* ZnTlSb [Pnma]: r²SCAN+rVV10 band centre from the valence band top (filled shells, Sb 5s) -8.96 eV, electrons per atom (filled shells, Sb 5p) 4.0, band centre from the valence band top (filled shells, Sb 5p) -2.42 eV